Computed values

crystal, symmetry, case, method, remark, result
ZrHf2ScAs4, P2/m, -, r2SCAN meta-GGA, -, nearest neighbours (Hf–As) 2.70 Å; nearest neighbours (Sc–As) 2.72 Å; nearest neighbours (Zr–As) 2.73 Å
PuYTl2O6, Fm-3m, -, r2SCAN meta-GGA, -, formation energy -2.29 eV/atom
La2BaS4, Pnma, -, r²SCAN+rVV10, -, computed least direct gap 2.20 eV
Rh4Mg4La3, Immm, -, r2SCAN meta-GGA, -, unscreened plasma energy of free electrons 3.37 eV; least unscreened plasma energy over polarisations 2.76 eV; lowest plasmon 11.59 eV; plasmonic quality −ε1/ε2 at 633 nm 0.16; sunlight absorbed by an opaque piece 40 %; daylight through a 10 nm film 21 %
InPdCa (101), Pnma, CaPd termination above Ca, r2SCAN meta-GGA, -, work function 3.14 eV
AuSbSe, Pc, -, r²SCAN+rVV10, -, computed band gap 0.46 eV
Sn4CuAu2, C2/m, "neutral Cu-on-Sn antisite (Cu_Sn) (5-fold site), pure-element reservoirs, 28-atom supercell", HSE06 hybrid DFT, doubtful: it includes the strain energy of another functional's geometry, formation energy 0.96 eV
Al2GeO, I-42d, -, r2SCAN meta-GGA, -, formation energy -1.00 eV/atom